First-principles data

We ran PBEsol on MoB2 in I41/amd and found that its frequency of the lowest Γ-point optical mode (negative values denote imaginary frequencies) is 154.5 cm⁻¹, its ρ_ab (phonon-limited, 300 K) is 20.87 μΩ cm, its e-ph resistivity at 300 K (I ∥ c) is 43.51 μΩ cm, its λ is 1.202 and its mean free path l_e of conduction electrons at 300 K is 2.711 nm. Measurements on MoB2 (hexagonal, P6/mmm) find a resistivity of 45 μΩ cm. Measurements on MoB2 (phase not stated) find a resistivity of 45 μΩ cm (293 K). When SnAu2Ba2 in Immm is calculated with MACE-MPA-0 (machine-learned potential), the frequency of the lowest Γ-point optical mode (negative values denote imaginary frequencies) is 46.66 cm⁻¹. We ran GFN1-xTB (tight binding) on Al2Ga2P3Sb in C2 (under 1.5 GPa) and found that its frequency of the lowest Γ-point optical mode (negative values denote imaginary frequencies) is 67.87 cm⁻¹. We ran PBEsol on Ta2AgLiO6 in R3 and found that its frequency of the lowest Γ-point optical mode (negative values denote imaginary frequencies) is 65.36 cm⁻¹, its mean high-frequency relative permittivity is 5.875, its zero-frequency electronic refractive index (directional average) is 2.424 and its n_e − n_o is -0.013. When Zr3SSe5 in P3m1 (under biaxial strain of -1% in the (0001) plane) is calculated with r2SCAN+D3(BJ), the frequency of the lowest Γ-point optical mode (negative values denote imaginary frequencies) is 21.60 cm⁻¹. When Zn2Mg2STe3 in Cm is calculated with MACE-MPA-0 (machine-learned potential), the frequency of the lowest Γ-point optical mode (negative values denote imaginary frequencies) is 43.13 cm⁻¹. We ran PBEsol on CaC2 in I4/mmm (under biaxial strain of -2.4% in the (110) plane) and found that its frequency of the lowest Γ-point optical mode (negative values denote imaginary frequencies) is 205.2 cm⁻¹, its mean high-frequency relative permittivity is 4.355 and its zero-frequency electronic refractive index (directional average) is 2.087. Experimentally, unstrained CaC2 (tetragonal, I4/mmm) has a refractive index of 1.75 (at 589 nm, 298 K). When C4H11NO2Te in Pmn21 (under 6 GPa) is calculated with PET-OMAD-S+D3(BJ) (machine-learned potential), the frequency of the lowest Γ-point optical mode (negative values denote imaginary frequencies) is -72.48 cm⁻¹. When Pb5SrTe6 in C2/m (under 3 GPa) is calculated with PBEsol, the frequency of the lowest Γ-point optical mode (negative values denote imaginary frequencies) is 33.49 cm⁻¹. We ran PBEsol on Pt2Zr in Immm and found that its frequency of the lowest Γ-point optical mode (negative values denote imaginary frequencies) is 86.92 cm⁻¹. We ran GFN1-xTB (tight binding) on GaAl3As3Bi in Pmm2 and found that its frequency of the lowest Γ-point optical mode (negative values denote imaginary frequencies) is -33.88 cm⁻¹. When W2V3 in I4/mmm is calculated with HSE06, the frequency of the lowest Γ-point optical mode (negative values denote imaginary frequencies) is 68.11 cm⁻¹.